lutetium scandium aluminum nitride LuSc7Al24N32 (Cmm2) by r2SCANh → cell volume 1462 Å³, number of formula units Z 2
Ag2Cu2TiS4 (I-42m) by MACE-MPA-0 (machine-learned potential) → cell volume 366.4 Å³, number of formula units Z 2